Computed values

Within r2SCAN meta-GGA, Mg14FeVO16 (P4/mmm) is found to have a mean field temperature of 211 K, a Curie Weiss temperature of -200 K, a magnon bandwidth of 36 meV and a fastest magnon speed of 20 km/s.